Computed values

| crystal | space group | functional | remark | result |
|---|---|---|---|---|
| orthorhombic Cd2 Ga4 Lu3 Ni2 | No. 59 | PBE | - | net magnetic moment 0.00 μB per formula unit |
| cubic Mn1 Se4 Y2 | No. 227 | HSE06 | - | total magnetic moment 0.00 μB/formula unit |
| Mg2FeNb2O8 | C2/c | PBE+U | - | magnetic moment per formula unit 4.00 μB |
| tetragonal Mn9 O16 Zn3 | No. 115 | r²SCAN+U | - | magnetic moment per formula unit 5.00 μB |
| orthorhombic As1 O5 Ta1 | No. 62 | HSE06 | - | total spin moment per formula unit 0.00 μB |
| ThSiSe | I4/mmm | r2SCAN | - | total spin moment 0.00 μB/formula unit |
| orthorhombic Mo1 N5 Ti3 | No. 51 | r2SCAN | - | net magnetic moment per f.u. 0.00 Bohr magnetons |
| YVO4 | Cmc21 | r2SCAN | - | magnetic moment 0.00 μB/formula unit |
| rhombohedral Cu8 Nb1 O24 Os4 Ta3 | No. 148 | r²SCAN+U | - | total magnetic moment 0.03 μB per formula unit |
| orthorhombic Ba1 Be1 I6 Na2 | No. 36 | r2SCAN | - | net magnetic moment per f.u. 0.00 Bohr magnetons |
| triclinic rhenium ditelluride | No. 2 | r²SCAN+rVV10 | - | magnetic moment per formula unit 0.00 μB |
| Ta2FeCo9 | P4/mmm | r2SCAN | - | total magnetic moment per formula unit 12.4 μB |
| orthorhombic Ge3 Mn1 S4 | No. 47 | PBEsol | not the ground state | magnetic moment per formula unit 4.99 μB |
| orthorhombic Cu1 Lu1 O3 | No. 62 | r²SCAN+U+rVV10 | - | total spin moment 0.00 μB/formula unit |
| cubic Cs1 Hg1 I3 | No. 212 | PBE | - | magnetic moment 0.00 μB/formula unit |
| monoclinic Lu1 Se2 | No. 12 | r2SCAN | - | total spin moment per formula unit 0.00 μB |